| Formula | Space group | Method | Result |
|---|---|---|---|
| AcCoSeO₆ | No. 149 | r2SCAN+U | energy above hull 46 meV/atom; density 6.74 g/cm³; formation energy with spin-orbit coupling -1.848 eV/atom |
| YAtCl₂ | No. 12 | r2SCAN+rVV10 | energy above hull 25 meV/atom; density 4.36 g/cm³; formation energy with spin-orbit coupling -2.171 eV/atom |
| Cs₆ZnF₈ | No. 148 | DFT-r2SCAN | energy above hull 58 meV/atom; cohesive energy 3.63 eV/atom; density 4.79 g/cm³ |
| LiAg₂PdBr₆ | No. 1 | r2SCAN+rVV10 | energy above hull 52 meV/atom; cohesive energy 2.74 eV/atom; density 5.20 g/cm³ |
| C₂₁H₁₇AsO | No. 4 | r2SCAN+rVV10 | energy above hull 202 meV/atom; cohesive energy 5.19 eV/atom; density 1.51 g/cm³ |
| InAm₂SbO₇ | No. 74 | DFT-r2SCAN | energy above hull 0.0 meV/atom; cohesive energy 5.17 eV/atom; density 9.31 g/cm³; formation energy with spin-orbit coupling -2.516 eV/atom |
| C₁₄H₂F₁₀N₂ | No. 14 | r2SCAN+rVV10 | energy above hull 380 meV/atom; cohesive energy 5.28 eV/atom; density 2.04 g/cm³ |
| CaMg3Ta2N6 | C2/m | DFT-r2SCAN | energy above hull 81 meV/atom; cohesive energy 5.60 eV/atom; density 6.86 g/cm³; formation energy with spin-orbit coupling -1.278 eV/atom |